{"compound": "InAl4As4Sb", "space_group": "Imm2", "method": "GGA-PBEsol", "lowest optical phonon at the zone centre (negative if imaginary) [cm⁻¹]": 49.84, "mean linear thermal expansion coefficient at 300 K [10⁻⁶/K]": 3.337, "mean Grüneisen parameter at 300 K": 0.432, "heat capacity at constant pressure at 300 K [J/(mol K)]": 226.2, "entropy at 298.15 K [J/(mol K)]": 319.5}
{"compound": "Sc2MgPt4In", "space_group": "P4/mmm", "method": "r²SCAN", "energy above hull [meV/atom]": 13, "cohesive energy [eV/atom]": 5.43, "states at Fermi level [per eV per atom]": 0.48, "unenhanced Sommerfeld coefficient [mJ/(mol K²)]": 9.12, "density [g/cm³]": 12.25, "formation energy with spin-orbit coupling [eV/atom]": -1.033}
{"compound": "Cu15Zn4Si", "space_group": "P4/mmm", "method": "r²SCAN", "energy above hull [meV/atom]": 8, "cohesive energy [eV/atom]": 3.52, "states at Fermi level [per eV per atom]": 0.29, "unenhanced Sommerfeld coefficient [mJ/(mol K²)]": 13.8, "density [g/cm³]": 8.71}
{"compound": "Ba2SbTe5", "space_group": "I4mm", "method": "r2SCAN+rVV10", "energy above hull [meV/atom]": 110, "cohesive energy [eV/atom]": 3.48, "states at Fermi level [per eV per atom]": 0.25, "unenhanced Sommerfeld coefficient [mJ/(mol K²)]": 4.72, "density [g/cm³]": 5.71, "formation energy with spin-orbit coupling [eV/atom]": -1.010}
{"compound": "HfTaNb", "space_group": "P3m1", "method": "PBEsol+DMFT", "electronic heat capacity coefficient γ [mJ/(mol K²)]": 9.399}
{"compound": "La2PtZn7", "space_group": "P-4m2", "method": "r²SCAN", "energy above hull [meV/atom]": 50, "cohesive energy [eV/atom]": 2.86, "states at Fermi level [per eV per atom]": 0.61, "unenhanced Sommerfeld coefficient [mJ/(mol K²)]": 14.4, "density [g/cm³]": 8.00, "formation energy with spin-orbit coupling [eV/atom]": -0.468}
{"compound": "YScPd2", "space_group": "Immm", "method": "PBEsol+DMFT", "electronic heat capacity coefficient γ [mJ/(mol K²)]": 5.652}
{"compound": "melt-quenched amorphous AsS (atomic ratio As:S = 21:79)", "method": "r2SCAN+rVV10", "remark": "a learned potential made the glass", "vibrational entropy at 300 K [k_B per atom]": 4.03, "zero-point energy [meV/atom]": 40.4}